DFT results

With r2SCAN+rVV10, we obtain for C₁₁H₁₀O₃ (space group P2₁) a mean electron effective mass of 6.80 m_e. Calculations on barium zinc fluoride (space group Pnma) with r²SCAN yield an elastic constant (C11) of 87.3 GPa, an elastic constant (C12) of 62.3 GPa, an elastic constant (C13) of 33.5 GPa, an elastic constant (C22) of 136 GPa, an elastic constant (C23) of 41.7 GPa and an elastic constant (C33) of 70.4 GPa.